Simulation summary

1. Ge2 Li1 (R-3m): PBEsol cell volume V (hexagonal axes) 170.6 Å³, number of formula units Z 3, volume per atom 18.96 Å³
2. Al1 As1 Ga2 N4 (P-42m): PET-OMat-S (machine-learned potential) cell volume V 99.70 Å³, number of atoms in the cell 8
3. Hf1 Se1 Te1 (I2_12_12_1): PBEsol cell volume V (Z = 4) 410.1 Å³, volume per atom 34.18 Å³
4. Ca1 Pt4 Si2 (P4_2/mnm): r²SCAN cell volume V (Z = 2) 229.3 Å³
5. Ba1 Ca1 Sb4 (Pm): PBEsol cell volume V 183.7 Å³, number of formula units Z 1
6. Au1 Ba1 Ga1 La1 (F-43m): HSE06 cell volume V 476.8 Å³, number of atoms in the cell 16
7. GaGe3O6 (Pmn21): r²SCAN cell volume V (20 atoms) 225.2 Å³
8. Li2 Mo1 O6 Zr1 (R-3): MACE-MPA-0 (machine-learned potential) cell volume V (hexagonal axes, Z = 3) 340.7 Å³, volume per atom 11.36 Å³
9. As3 Ga2 In2 P1 (R3m): PET-OMat-S (machine-learned potential) cell volume V (hexagonal axes) 623.3 Å³, number of atoms in the cell 24
10. Ag3 Cu4 Pt1 (Pmm2): SevenNet-0 (machine-learned potential) cell volume V 117.3 Å³, number of formula units Z 1
11. Al2 Ga2 Mn3 O12 Y1 (C2/m): r2SCAN+rVV10 (remark: not the ground state) cell volume V 380.3 Å³, number of formula units Z 2
12. Be4 Hg2 S3 Se3 (P3m1): PBEsol cell volume V 227.6 Å³, number of atoms in the cell 12
13. F13 N1 O2 W2 (P-1): r2SCAN+rVV10 cell volume V (18 atoms) 233.8 Å³
14. Fe3 Ge2 Sb1 (P6/mmm): PBE cell volume V 183.7 Å³, number of atoms in the cell 12
15. Mo1 Nb2 O8 W1 (C2/m): PBE cell volume V 279.1 Å³, number of formula units Z 2
16. As1 Ba1 P1 (P2_1/m): PBEsol cell volume V 156.2 Å³, number of atoms in the cell 6